DFT results

| formula | space group | case | theory | result |
|---|---|---|---|---|
| K$_{4}$Y$_{3}$PuSe$_{8}$ | R$\bar{3}$m, no. 166 | - | r²SCAN+rVV10 | on-site magnetic moment m_Pu 4.81 μ_B |
| SrCa$_{2}$(CO$_{3}$)$_{3}$ | P31c, no. 159 | - | the RPA on formation and cohesion (on r²SCAN's orbitals) | E$_{coh}$ (RPA) 5.62 eV per atom; formation energy in the random phase approximation -2.42 eV per atom |
| ZnSi(As$_{0.375}$P$_{0.625}$)$_{2}$ | I$\bar{4}$2d, no. 122 | disordered solid solution | r2SCAN meta-GGA | mean Zn–As NN distance 2.43 Å; mean Zn–P NN distance 2.37 Å; mean Si–As NN distance 2.35 Å; mean Si–P NN distance 2.27 Å |
| C$_{7}$H$_{4}$N$_{2}$O$_{2}$S$_{2}$ | P2$_{1}$/c, no. 14 | - | r²SCAN+rVV10 | C 2p orbital occupancy per atom 2.6; occupied C 2p band center relative to the valence band maximum -5.19 eV; H 1s orbital occupancy per atom 0.6; occupied H 1s band center relative to the valence band maximum -6.54 eV; O 2p orbital occupancy per atom 4.4; occupied O 2p band center relative to the valence band maximum -3.53 eV |